Computed values

r²SCAN+rVV10 predicts that monoclinic Y$_4$GeBiSe$_2$ (space group P2/m) has a bulk modulus of 72 GPa.
r2SCAN predicts that Mg2IrPt (space group P4/mmm) has a bulk modulus of 147 GPa.
r2SCAN gives cubic Mn-Fe-Ni-Sn compound MnFeNiSn (space group F-43m) a bulk modulus of 144 GPa.
r2SCAN predicts that monoclinic Y$_2$GaGe (yttrium gallium germanide) (space group P2$_1$/m) has a bulk modulus of 80 GPa.
HSE06 gives rhombohedral Sc-Pd-In compound Sc$_4$Pd$_3$In (space group R-3m) a bulk modulus of 104 GPa.
MACE-MPA-0+D3(BJ) (machine-learned potential) predicts that trigonal Zr$_2$PtS$_3$Se$_3$ (space group P3m1) has a bulk modulus of 45 GPa.
MACE-MPA-0 (machine-learned potential) gives cubic Nb-Cr compound NbCr (space group Pm-3m) a bulk modulus of 240 GPa.
r²SCAN+rVV10 predicts that triclinic RuCa$_{35}$N$_{12}$Te$_{18}$ (space group P1) has a bulk modulus of 50 GPa.